DFT results

compound & space group & system & theory & remark & result & expt. \\
\hline
AgTiMoO6 & P1 & - & r2SCAN and HSE06 & - & electronic permittivity 6.48; ionic permittivity 17.7; refractive index 2.55; birefringence 0.619; reflectance below the gap 0.190; electronic polarisability 16.8 Å³ per formula unit & - \\
Mg2Ge(111) (Fm-3m)/Sb2S3(100) (Pnma) heterojunction & - & - & r2SCAN+rVV10 with HSE06 band edges & - & valence offset (film less substrate) 1.61 eV; conduction offset (film less substrate) 0.24 eV & - \\
La2CuAu & Amm2 & - & PBEsol & - & lowest optical phonon at the zone centre (negative if imaginary) 66.86 cm⁻¹; electrons' mean free path at 300 K 3.456 nm & - \\
La4Cu5As8 & Amm2 & - & r2SCAN & - & resistivity times mean free path along worst axis 448 ×10⁻¹⁶ Ω m² & - \\
RuRh3In4 & P4/mmm & - & r2SCAN & - & elastic constant (C11) 248 GPa; elastic constant (C12) 143 GPa; elastic constant (C13) 132 GPa; elastic constant (C33) 262 GPa; elastic constant (C44) 91.1 GPa; elastic constant (C66) 95.0 GPa & - \\
BaPdTe & I4_1md & (110)-oriented surface, 11.4 Å thin film & r2SCAN & - & surface energy 0.5 J/m2 & - \\
Ca2BN2F & Pnma & - & r2SCAN & - & distance to the next valence band 0.17 eV & - \\
WO3 & Im-3 & free holes & r2SCAN+SOC & The undoped crystal's own electrons and holes change the coefficient by 10 μV/K or more up to 10¹⁹ per cm³ at 900 K, and the second set's often at heavier doping and lower temperature too. Those values, of which some even have their sign reversed, hang on the gap, and on giving electrons and holes the same relaxation time. r2SCAN usually makes a gap too narrow. HSE06 gives these bands a gap of 1.89 eV & Seebeck coefficient at 300 K (doping 1e+18 per cm³) 823 μV/K; Seebeck coefficient at 300 K (doping 1e+19 per cm³) 625 μV/K; Seebeck coefficient at 300 K (doping 1e+20 per cm³) 426 μV/K; Seebeck coefficient at 300 K (doping 1e+21 per cm³) 228 μV/K & - \\
ordered Cs0.5Rb0.5PbSb & P3m1 & - & r2SCAN+rVV10 & - & quadrupole coupling size (Rb) 5.89 MHz; highest NQR line (Rb) 2.94 MHz & - \\
HfS2 & P63/mmc & (0001) surface, ending in S over Hf, from the bulk band edges & r2SCAN+rVV10 & - & surface electron affinity 5.3 eV & - \\
WP3O9 & Cc & - & r2SCAN+U & - & mean electron mass 0.52 m_e & - \\
BaInP & P63/mmc & - & r2SCAN & - & volume 30 Å³/atom & - \\
In5N2As3 & Imm2 & - & PBEsol & - & energy of formation 0.0 eV/atom & - \\
ZnTiO3 & Cmc2_1 & - & r2SCAN+rVV10 & - & theoretical smallest direct gap 2.844 eV & ZnTiO3 (R-3): band gap = 3.1 eV \\
BiB2O4(OH) & P3_1 & at a temperature of 300 K & r2SCAN & - & cubic forces at classical thermal displacements percent of harmonic 12; four phonon percent of heat carrying phonons scattering 16; tunnelling percent of conductivity 37 & - \\
Ir2WGa & P4/mmm & - & r2SCAN & - & volume 14 Å³/atom & - \\
Tb(OH)2Cl & P2_1/m & - & r2SCAN+rVV10 & - & mean phonon frequency (Tb) 132 cm-1; mean phonon frequency (O) 433 cm-1; mean phonon frequency (H) 1640 cm-1; mean phonon frequency (Cl) 168 cm-1 & - \\
Ti2CuPtGa2 & P-6m2 & - & SevenNet-l3i5 (machine-learned potential) & - & volume 15 Å³/atom & - \\
α-Zr5Si4 & - & at a temperature of 300 K & r2SCAN & - & median free path (heat carriers) 85 nm; median speed (heat carriers) 3.7 km/s; median lifetime (heat carriers) 22 ps & - \\
Ge(SeO3)2 & Pa-3 & - & r2SCAN & - & rms displacement along one axis at 298 K (Ge) 0.071 Å; rms displacement along one axis at 298 K (Se) 0.079 Å; rms displacement along one axis at 298 K (O) 0.102 Å & - \\
La3YLu2O9 & P3m1 & +1.5% uniaxial strain parallel to [0001] & HSE06 & - & mean transverse strain -0.366 % & - \\
RbAg2PS4 & I-42m & - & r2SCAN shifted to the HSE06 gap & - & theoretical onset above band gap 1.13 eV; onset of direct absorption at 10 per μm 3.82 eV; direct absorption at 589 nm 0.00 per μm; efficiency of an ideal solar cell 0.5 μm thick by direct absorption 1.2 % & - \\
RbLaTiS4 & P2_1/m & - & r2SCAN+rVV10 & - & electrons per atom (filled shells, Rb 4p) 6.0; band centre from the valence band top (filled shells, Rb 4p) -9.72 eV; electrons per atom (filled shells, La 5d) 1.7; electrons per atom (filled shells, La 4f) 0.2; band centre from the valence band top (filled shells, La 4f) -1.19 eV; electrons per atom (filled shells, Ti 3d) 2.7 & - \\
AuPt2Zn & I-4m2 & -1% biaxial strain in the (001) plane & r2SCAN+D3(BJ) & - & density of states within about 0.2 eV of the Fermi level 0.550 states/eV per atom; mean Fermi velocity 4.622 10⁵ m/s; energy relative to the unstrained cell 1.255 meV/atom; mean in-plane stress, positive in tension -1.568 GPa & - \\